{"compound": "Ag3PdF7", "space_group": "Cm, No. 8", "method": "r2SCAN", "formation energy per atom [eV atom⁻¹]": -1.4}
{"compound": "Mn5Fe3N2", "space_group": "I4/mmm, No. 139", "method": "HSE06", "formation energy per atom [eV atom⁻¹]": -0.1}
{"compound": "RuRhP", "space_group": "F-43m", "method": "r2SCAN", "formation energy per atom [eV atom⁻¹]": -0.6}
{"compound": "Y2O", "space_group": "P63mc, No. 186", "method": "WC", "remark": "doubtful: it includes the strain energy of another functional's geometry", "formation energy per atom [eV atom⁻¹]": -2.0}